r2SCAN run on PbPuO5 (C2/c) finished: cell volume per atom = 17.4 A^3/atom
r2SCAN run on cubic PtAsP (P2₁3, cubic) finished: frequency ω of the strongest infrared-active mode = 213 cm⁻¹, intensity of the strongest IR band = 165 km/mol, sum of IR intensities = 635 km/mol, highest polar longitudinal optical phonon frequency = 417 cm⁻¹
r2SCAN run on hexagonal Bi₃Ti₂Zr₃ (P6₃/mcm, hexagonal) finished: per-atom electron population of the occupied Bi(6p) states = 3.6, occupied Bi 6p band center relative to the Fermi level = -3.95 eV
TASK run on tetragonal TiSiO₄ (I4₁/a, tetragonal), +1.5% axial strain in the [110] direction (remark: doubtful) finished: mh* (harmonic average over directions) = 1.582 m₀
r2SCAN run on monoclinic Zn₂SeO₇Te (P2₁, monoclinic) finished: conduction-band Fröhlich electron–phonon coupling constant = 4.14, Eb (electron polaron) = 187 meV, electron-polaron mass m_pol = 3.6 m₀, mean longitudinal optical phonon energy = 42 meV
HSE06 run on rhombohedral Eu₃SbO₆ (R3̄, rhombohedral) finished: calculated band gap in one spin channel = 4.97 eV
r2SCAN run on tetragonal Pt₆PaLi (P4/mmm, tetragonal) finished: unscreened intraband plasma energy = 4.30 eV, minimum Drude plasma frequency over polarization directions = 3.93 eV, energy of the lowest plasmon mode = 23.66 eV, absorptance averaged over the solar spectrum in the opaque limit = 43 %, T_vis of a 10 nm film = 15 %, width of the photon-energy range with hyperbolic dispersion = 0.00 eV
r2SCAN run on hexagonal Zr₂Hf₃Ge₃ (P6₃/mcm, hexagonal) finished: Fermi-level density of states = 0.41 per eV per atom
LDA run on Hf2VS6 (R-3) finished: calculated Eg = 0.00 eV
HSE06 run on (100)-oriented NiSi contact on (111)-oriented silicon, with indium substituted for silicon at the interface, 1.3·10¹⁴ at./cm² (remark: the contact is strongly strained; the reference site may not be converged; an idealized interface; the same calculation in r2SCAN failed its lab check) finished: interfacial segregation energy (Si bulk reference) = -1.45 eV, segregation energy from bulk NiSi = -0.80 eV, dopant energy difference (NiSi interior minus Si interior) = -0.65 eV
r²SCAN+U shifted to the HSE06 gap run on trigonal CrZnAgF₆ (P3̄1c, trigonal) finished: RI at 589 nm (polarization ⊥ c) = 1.58, refractive index nc at 589 nm = 1.56
r²SCAN+rVV10 run on triclinic C₄H₇N₈NaO₃ (P1̄, triclinic), (101̄) slab, 2 N termination above Na, from the bulk band edges finished: surface electron affinity χ = 2.86 eV
r²SCAN+U run on Ca2FeRhO6 (P-1) finished: average Bader charge of Ca = 1.62 e, average Bader charge of Fe = 1.93 e, average Bader charge of Rh = 1.80 e, average Bader charge of O = -1.16 e
r2SCAN run on tetragonal Mn₅Nb₄Hf (P4/mmm, tetragonal) finished: Hf-site Vzz = -4.18 ×10²¹ V/m², EFG asymmetry parameter η at the Hf site = 0.00, modulus of the hafnium nuclear quadrupole coupling e²Qq/h = 341 MHz, highest zero-field quadrupole resonance frequency of the Hf nuclei = 73.0 MHz
r2SCAN run on tetragonal KIF₄ (I4/mcm, tetragonal) finished: shortest I–F bond length = 2.04 Å, shortest K–F bond length = 2.76 Å
r2SCAN run on hexagonal RhSr (P6₃/mmc, hexagonal) finished: R at λ = 450 nm = 54 %, R at λ = 550 nm = 50 %, R at λ = 633 nm = 49 %, R at λ = 650 nm = 49 %
PBEsol+DMFT run on hexagonal MoMn₂N (P6̄m2, hexagonal) finished: long-time d-shell moment in the paramagnet (maximum over sites) = 0.560 μ_B, highest instantaneous on-site magnetic moment of the d electrons = 2.075 μ_B, quasi-particle mass in units of the bare band mass = 1.622
r2SCAN run on tetragonal Sn₃InNi₁₂ (P4/mmm, tetragonal) finished: total spin magnetic moment with spin-orbit coupling = 1.33 μB per formula unit
r²SCAN+DMFT at 600 K with a fixed double counting, paramagnetic run on tetragonal CrTi₄C₅ (I4/m, tetragonal), double counting: fixed, bands: r2scan, kelvin: 600 finished: band gap of the paramagnetic state from DMFT = 0.0 eV, DMFT mass enhancement = 1.50, Sommerfeld coefficient γ per formula unit from DMFT = 14.9 mJ/(mol K²), largest persistent on-site moment along one axis in the paramagnetic DMFT solution = 0.70 μ_B, largest instantaneous local magnetic moment along one axis from DMFT = 2.03 μ_B
LDA run on triclinic NbHf₂TiTe₈ (P1, triclinic), tellurium-site selenium (site 8 of 8), 1 of 16 replaced finished: N(E) within ~0.4 eV of EF = 0.501 states/eV per atom
r2SCAN run on orthorhombic NdBC (P2₁2₁2₁, orthorhombic) (remark: 4f levels left out) finished: calculated Eg = 0.00 eV
r²SCAN+rVV10 run on rhombohedral ErTb₃Li₄Te₈ (R3̄m, rhombohedral) finished: electron effective mass m* = 0.42 m₀
r²SCAN+rVV10 run on OsOF4 (P21/c) finished: K0 = 20 GPa
r²SCAN+rVV10 run on CdF₂(111)/BiO₂(001) interface, fit 2 finished: work of separation = 0.823 J/m^2, shortest interfacial contact distance = 2.16 Å, potential step due to the interface dipole = -0.204 eV
r²SCAN+rVV10 run on triclinic C₈H₇IO₂Ru (P1̄, triclinic) finished: modulus of the iodine nuclear quadrupole coupling e²Qq/h = 1125 MHz, highest zero-field quadrupole resonance frequency of the I nuclei = 337 MHz
r2SCAN run on Pd6Sb2As (P-62m) finished: lightness in the CIE L*a*b* color space = 79, CIE 1976 a* coordinate = 0.00, b* (CIELAB color) = 12, chroma in the CIE L*a*b* colour space = 12
r²SCAN+rVV10 run on monoclinic C₆H₅N₂O₆Rb (P2₁/c, monoclinic) finished: average atomic basin volume of rubidium from Bader analysis = 24.7 Å³, average atomic basin volume of carbon from Bader analysis = 9.3 Å³, average atomic basin volume of oxygen from Bader analysis = 16.0 Å³, average atomic basin volume of nitrogen from Bader analysis = 7.0 Å³, average atomic basin volume of hydrogen from Bader analysis = 4.2 Å³
r²SCAN+U run on orthorhombic PuRb₂Cl₅ (Pnma, orthorhombic) finished: magnetic moment per atom = 0.62 μB per atom
r²SCAN+rVV10 run on TlCuNpTe3 (Cmcm) finished: magnetic moment per atom = 0.00 μB per atom
r2SCAN run on monoclinic Ir₅CoHf₆ (P2/m, monoclinic) finished: E_form = -0.89 eV/atom
r²SCAN+rVV10 run on trigonal ScMgTlCl₆ (P3̄1c, trigonal) finished: modulus of the chlorine nuclear quadrupole coupling e²Qq/h = 10.3 MHz, highest zero-field quadrupole resonance frequency of the Cl nuclei = 5.30 MHz
HSE06 run on orthorhombic InY₃Se₂ (Immm, orthorhombic) finished: calculated Eg = 0.00 eV